r2SCAN+rVV10 with HSE06 band edges predicts that a substitutional P impurity at the N site (P_N) in N₂PtS₂ [C2/m, monoclinic] (Δμ from equilibrium with the host's decomposition products) has a defect formation energy E^f for a mid-gap Fermi level of 3.15 eV.
Stillinger-Weber (force field) gives ordered Cd₀.₂Zn₀.₈S₀.₆Te₀.₄ [R3m, rhombohedral] (under 1 GPa) a lowest zone-center optical phonon frequency (negative if imaginary) of 42.40 cm^-1.
DFT-r2SCAN gives the (110) facet of AlCoRuTi [F4̄3m, cubic] (6.3 Å thick film) (remark: doubtful: the k-mesh, or the interpolation on it, may be too coarse) a density of electronic states g(E) within roughly 0.2 eV on either side of the Fermi level of 0.732 states/eV per atom.
r2SCAN+SOC gives CCo₁₂Ge₄ [P4/mmm, tetragonal] a spin-only magnetisation of 0.88 T.